[PBE0] SrClF5 (P-1, No. 2): cell volume V = 248.2 Å³, number of atoms in the cell = 14
[SevenNet-0 (machine-learned potential)] GaB4N5 (R3m): conventional cell volume (hexagonal axes) = 208.5 Å³, number of formula units Z = 3